1. Ir4MgZnTi2 (space group I4/mmm): r2SCAN ΔEf -0.79 eV/atom
2. La2SbSe (space group R-3m): PBEsol ΔEf -1.64 eV/atom
3. LaIr4Se8 (space group #166): r2SCAN ΔEf -0.66 eV/atom
4. NbInSn (space group #64): r2SCAN ΔEf -0.08 eV/atom
5. Ba3ZnPtO6 (space group #167): r2SCAN ΔEf -2.17 eV/atom
6. YCF7 (space group #4): r2SCAN+rVV10 ΔEf -3.10 eV/atom
7. ZrTiVS6 (space group #8): r2SCAN+D3(BJ) ΔEf -1.47 eV/atom
8. Cu2CaGeTe4 (space group I-4): PBEsol ΔEf -0.30 eV/atom